With r²SCAN, we obtain for trigonal Hg3InAsSF4 (space group P3m1) a volume of the conventional unit cell (10 atoms) of 215.9 Å³. Calculations on TlZn3 (space group Immm) with PET-MAD-S 1.6 (machine-learned potential) yield a volume of the conventional unit cell (Z = 2) of 151.3 Å³. With LDA, we obtain for orthorhombic Na4Ag2SbAs (space group Amm2) a cell volume V of 359.7 Å³, a number of atoms in the cell of 16 and a volume per atom of 22.48 Å³. With HISS, we obtain for orthorhombic LaCoRh (space group Imma) (remark: not the ground state; doubtful) a unit cell volume (Z = 4) of 227.8 Å³ and a volume per atom of 18.99 Å³. Calculations on orthorhombic GaPSe2S2 (space group P222) with r2SCAN+rVV10 yield a conventional cell volume (12 atoms) of 321.1 Å³. Calculations on monoclinic RbAcGeSe4 (space group P21/m) with r2SCAN+rVV10 yield a cell volume (Z = 2) of 439.6 Å³. With r2SCAN+U, we obtain for LiNbO3-type FeInO3 a unit cell volume (hexagonal axes, 30 atoms) of 340.2 Å³ and a volume per atom of 11.34 Å³. Calculations on monoclinic Fe4CoNiB4 (space group C2/m) with PET-OMat-S (machine-learned potential) yield a volume of the conventional unit cell of 174.1 Å³ and a number of atoms in the cell of 20. With r2SCAN+rVV10, we obtain for trigonal titanium disulfide (space group P-3m1) a cell volume of 57.71 Å³ and a number of formula units Z of 1. With GGA-PBE, we obtain for hexagonal niobium diboride a cell volume V of 27.80 Å³ and a number of atoms in the cell of 3. Calculations on trigonal Ti2S3Se (space group P3m1) with PBE+D3(BJ) yield a unit cell volume of 111.9 Å³ and a number of formula units Z of 1. Calculations on orthorhombic TaMoN2 (space group Pmm2) with HSE yield a unit cell volume of 41.10 Å³, a number of atoms in the cell of 4 and a volume per atom of 10.27 Å³. Calculations on NbCoPt2 (space group P4/mmm) with r²SCAN yield a cell volume (Z = 1) of 58.52 Å³. With r²SCAN, we obtain for monoclinic SrNb7Mo2NS17 (space group Cm) a cell volume (Z = 2) of 1214 Å³. With HSE, we obtain for orthorhombic CsMgAgS2 (space group Cmme) a conventional cell volume (20 atoms) of 563.7 Å³. With HSE, we obtain for tetragonal NaGaTe2 (space group I4/mcm) a unit-cell volume (16 atoms) of 463.6 Å³ and a volume per atom of 28.98 Å³. Calculations on Heusler ScPd2In with HSE yield a unit cell volume of 280.2 Å³ and a number of formula units Z of 4. With SevenNet-0 (machine-learned potential), we obtain for rhombohedral In3AlP3As (space group R3m) a cell volume (hexagonal axes, 24 atoms) of 615.6 Å³. Calculations on cubic lithium superoxide (space group Pa-3) with r2SCAN+D4 yield a unit cell volume of 107.3 Å³ and a number of formula units Z of 4. Calculations on rhombohedral Ni2Zn3 (space group R-3m) with r²SCAN yield a unit cell volume (hexagonal axes) of 180.3 Å³ and a number of atoms in the cell of 15. With GGA-PBE, we obtain for monoclinic EuIn4 (space group C2/m) a cell volume (20 atoms) of 566.8 Å³ and a volume per atom of 28.34 Å³. With LDA, we obtain for monoclinic HfWO4 (space group P21/c) a conventional cell volume (12 atoms) of 137.9 Å³. Calculations on rhombohedral PtAu (space group R-3m) with SevenNet-0 (machine-learned potential) yield a cell volume (hexagonal axes, 6 atoms) of 101.0 Å³. Calculations on Sn2MgIn (space group Fm-3m) with PET-OMAD-S (machine-learned potential) yield a volume of the unit cell of 396.7 Å³ and a number of formula units Z of 4. Calculations on V4W (space group R-3m) with rMS-RPBEl yield a conventional cell volume (hexagonal axes, Z = 3) of 207.7 Å³. With GGA-PBEsol, we obtain for orthorhombic Ti3Al5 (space group Cmmm) a unit cell volume (16 atoms) of 250.7 Å³ and a volume per atom of 15.67 Å³. With r2SCAN+U+rVV10, we obtain for monoclinic KLiMn2O4 (space group C2/m) a conventional cell volume of 174.1 Å³ and a number of formula units Z of 2. Calculations on LiBa2CuSb2 (space group P-6m2) with r²SCAN yield a unit cell volume (6 atoms) of 182.7 Å³. With r²SCAN, we obtain for orthorhombic Pd4PtIn (space group Cmmm) a unit cell volume (Z = 2) of 187.9 Å³. Calculations on NaBiS2 (space group P41212) with r2SCAN+rVV10 yield a volume of the unit cell (Z = 4) of 374.2 Å³ and a volume per atom of 23.39 Å³. Calculations on Sc2CI2 (space group R-3m) with r2SCAN+rVV10 yield a unit cell volume (hexagonal axes) of 347.1 Å³ and a number of formula units Z of 3. With r2SCAN+rVV10, we obtain for hexagonal lutetium monotelluride (space group P-6m2) a unit-cell volume (2 atoms) of 54.44 Å³ and a volume per atom of 27.22 Å³.